Calculated properties

## AsClF2 (No. 40)
HSE06 hybrid DFT results
calculated energy gap: 5.59 eV

## Co2AgAl (11-20) (No. 156), d_slab = 5.4 Å
GGA-PBEsol results
work function φ: 4.34 eV

## YMnCo (No. 74)
r2SCAN + SOC results
magnetic anisotropy constant K: 1.03 MJ/m³
hardness parameter κ: 1.26
upper limit of the energy product: 164 kJ/m³
magnetization due to electron spin: 0.91 T

## ordered W0.5Mo0.5S2 (No. 38), antisite S on the Mo sublattice
r2SCAN+rVV10 with HSE06 band edges results
acceptor ionization energy (0/−): 0.81 eV
trap depth E_c − E_t (0/−): 0.72 eV
trap level E_t − E_v (−/2−): 1.37 eV
trap depth E_c − E_t (−/2−): 0.16 eV

## ordered Hg0.5Zn0.5S (No. 31)
r2SCAN meta-GGA results
elastic tensor component C11: 97.6 GPa
elastic tensor component C12: 36.5 GPa
elastic tensor component C13: 55.5 GPa
elastic tensor component C22: 114 GPa
elastic tensor component C23: 60.0 GPa
elastic tensor component C33: 85.9 GPa

## SrCO3 (No. 11)
r2SCAN meta-GGA results
Fröhlich α (electrons): 5.25
E_b (electron polaron): 276 meV
valence-band Fröhlich constant: 6.84
average longitudinal optical (LO) phonon energy: 49 meV

## CrMo3 (No. 225), under an applied pressure of 5 GPa
SevenNet-0 (machine-learned potential) results
longitudinal sound velocity v_l (polycrystalline): 5.470 km/s
transverse elastic wave velocity in the polycrystal: 1.400 km/s
θ_D from elastic constants: 193.9 K

## cubic Fe (111) grown on hexagonal MoTe2 (0001)
r2SCAN+rVV10 results
shortest interatomic distance across the interface: 2.47 Å
interface dipole barrier: -0.42 eV

## C30H44S4 (No. 2)
r2SCAN+rVV10 results
hole effective mass along [100]: 1.7 m_e

## LaYV2O8 (I-4m2), at 300 K
r2SCAN meta-GGA results
upper cut-off frequency enclosing 50% of the integrated spectral thermal conductivity κ(ω): 61 cm^-1
upper cut-off frequency enclosing 90% of the integrated spectral thermal conductivity κ(ω): 172 cm^-1

## Ca3SbAs (Pmmn)
r2SCAN + SOC results
spin-splitting energy ΔE (VB): 0.00 meV
linear-in-k valence-band spin-splitting parameter: 0.00 eV Å
energy separation of the spin-split conduction bands: 0.00 meV
spin-splitting strength α in the conduction band: 0.00 eV Å

## TlSrSbI6 (No. 149)
r2SCAN+rVV10 shifted to the HSE06 gap results
n_∞: 2.32
ion-clamped dielectric constant: 5.40
index of refraction at 589 nm: 2.58
birefringence in the long-wavelength limit: 0.007
refractive-index anisotropy at 589 nm: 0.011
photon energy at which the direct absorption coefficient reaches 1 μm⁻¹: 2.78 eV

## Ti2TaS6 (No. 162)
r2SCAN+rVV10 results
bare plasma frequency ω_pl: 2.88 eV
v_F,rms: 3.94 ×10⁵ m/s
figure of merit ρ_0λ: 24.6 ×10⁻¹⁶ Ω m²
plasma frequency along the direction where it is lowest: 1.19 eV
largest intraband plasma frequency: 3.42 eV
resistivity × MFP along the best axis: 17.6 ×10⁻¹⁶ Ω m²

## RaAuAmSe3 (No. 63)
r2SCAN+rVV10 results
Ra 6d contribution to N(E_F) in states per eV per Ra atom: 0.067
Au 5d contribution to N(E_F) in states per eV per Au atom: 0.16
Am 6d contribution to N(E_F) in states per eV per Am atom: 0.083
Am 5f contribution to N(E_F) in states per eV per Am atom: 2.23
Se 4p contribution to N(E_F) in states per eV per Se atom: 0.27

## Er3Fe4Ge4 (No. 71)
r2SCAN meta-GGA results
EFG V_zz (Fe): -4.23 ×10²¹ V/m²
Fe-site field-gradient asymmetry parameter: 0.66

## ordered W0.5Mo0.5Ni3 (No. 25)
r2SCAN meta-GGA results
remark: metallic, and in good metals electrons carry most of the heat
B/G: 2.57
longitudinal elastic wave velocity (v_l): 5.95 km/s
transverse sound velocity: 3.01 km/s
Debye sound velocity v_D: 3.37 km/s
Debye temperature: 444 K
amorphous limit of the lattice thermal conductivity: 1.3 W m-1 K-1

## chalcopyrite In0.5Ga0.5Sb
HSE06 + SOC results
Seebeck coefficient at zero doping and 300 K with 1/τ(E) ∝ DOS(E): -628 uV/K
Seebeck coefficient at zero doping and 600 K with 1/τ(E) ∝ DOS(E): -297 uV/K
Seebeck coefficient at zero doping and 900 K with 1/τ(E) ∝ DOS(E): -198 uV/K

## LiBO2 (I-42d)
r2SCAN meta-GGA results
first-neighbor distance r(B–O): 1.48 Å
first-neighbor distance r(Li–O): 1.95 Å

## YCo5P2 (No. 71)
r2SCAN meta-GGA results
average Y Bader charge: 1.72 e
average Co Bader charge: -0.05 e
average P Bader charge: -0.74 e

## RbSH·H2O (No. 36)
HSE06 hybrid DFT results
calculated energy gap: 4.87 eV

## C5H5CdIN6O (No. 14)
r2SCAN+rVV10 results
cadmium 4d occupation number per atom: 10
centroid of the occupied Cd 4d PDOS (E_VBM = 0): -6.69 eV
carbon 2p occupation number per atom: 2.4
centroid of the occupied C 2p PDOS (E_VBM = 0): -5.44 eV
oxygen 2p occupation number per atom: 5.1
centroid of the occupied O 2p PDOS (E_VBM = 0): -4.26 eV

## C12H11HgI2N3O2 (No. 2)
r2SCAN+rVV10 results
average Bader volume of Hg: 25.5 Å3
average Bader volume of C: 9.1 Å3
average Bader volume of O: 15.6 Å3
average Bader volume of N: 13.8 Å3
average Bader volume of H: 6.4 Å3
average Bader volume of I: 49.7 Å3

## RaSr4Cl10 (R-3m)
r2SCAN+rVV10 shifted to the HSE06 gap results
refractive index for 589 nm light polarised normal to the c axis: 1.71
refractive index at 589 nm for light polarized along c: 1.72

## Sr2AgAuCu2Si4 (No. 21)
HSEsol results
V/N: 18.3 A^3/atom